First-principles data

1. CaNi3Ga2 (P6/mmm): r2SCAN meta-GGA unit cell volume (6 atoms) 88.74 Å³, volume per atom 14.79 Å³
2. tetragonal SiO2 (#141): DFT-LDA unit cell volume (12 atoms) 102.6 Å³
3. orthorhombic holmium boride (HoB) (#63): r2SCAN+D4 unit cell volume 141.4 Å³, number of atoms in the cell 8, volume per atom 17.67 Å³
4. tetragonal iron tungsten oxide (Fe2WO6) (#136): r2SCAN meta-GGA unit cell volume (Z = 2) 191.0 Å³
5. Sr2LiAuIn4 (Amm2): r2SCAN meta-GGA unit cell volume 415.4 Å³, number of formula units Z 2
6. tetragonal barium tungsten oxide (BaW2O7) (#139): r2SCAN meta-GGA unit cell volume (20 atoms) 262.4 Å³
7. monoclinic rubidium copper sulfide (RbCu2S3) (#12): r2SCANh unit cell volume 522.7 Å³, number of atoms in the cell 24
8. orthorhombic platinum telluride (PtTe2) (#61): r2SCAN+D4 unit cell volume (12 atoms) 341.4 Å³
9. ThNi9Si4 (I41/amd): r2SCAN meta-GGA unit cell volume 735.3 Å³, number of atoms in the cell 56
10. rocksalt LiI: DFT (PBE) unit cell volume (Z = 4) 218.2 Å³, volume per atom 27.28 Å³
11. monoclinic hafnium zirconium tin sulfide (HfZrSn2S8) (#12): PET-MAD-S 1.6+D3(BJ) (machine-learned potential) unit cell volume 554.7 Å³, number of atoms in the cell 24, volume per atom 23.11 Å³
12. orthorhombic calcium zinc germanide (CaZn2Ge2) (#69): DFT (PBEsol) (remark: doubtful: it relaxed to a cell whose proportions differ from the given one's by over 8%) unit cell volume (20 atoms) 376.9 Å³, volume per atom 18.85 Å³
13. rocksalt YN (#225): r2SCAN+SOC unit cell volume 117.3 Å³, number of atoms in the cell 8
14. cubic nickel arsenide (NiAs) (#225): DFT (PBE) unit cell volume 119.0 Å³, number of formula units Z 4
15. orthorhombic NbRuPdCu intermetallic (#47): optB88-vdW unit cell volume 58.61 Å³, number of atoms in the cell 4, volume per atom 14.65 Å³
16. tetragonal Sr4Sn2BiSbP4 (#107): r2SCAN+SOC unit cell volume (24 atoms) 702.0 Å³
17. B5P2As2Sb (Imm2): DFT (PBEsol) unit cell volume (20 atoms) 269.6 Å³
18. monoclinic B2S3 (#14): r2SCAN+rVV10 unit cell volume 787.6 Å³, number of atoms in the cell 40, volume per atom 19.69 Å³
19. SrLaAlGeN4 (I-4): HSE06 hybrid DFT unit cell volume (Z = 2) 225.3 Å³
20. tetragonal Pd6Zn5 intermetallic (#139): r2SCAN meta-GGA unit cell volume 308.2 Å³, number of formula units Z 2
21. CoNi5 (Amm2): DFT (PBEsol) unit cell volume 124.9 Å³, number of atoms in the cell 12
22. tetragonal PtCu intermetallic (#123): r2SCAN meta-GGA unit cell volume (2 atoms) 26.96 Å³
23. Sn6Ge5Si5 (P3m1): SOGGA unit cell volume 411.4 Å³, number of formula units Z 1, volume per atom 25.71 Å³
24. orthorhombic AlOCl (#59): r2SCAN+rVV10 unit cell volume (Z = 2) 88.38 Å³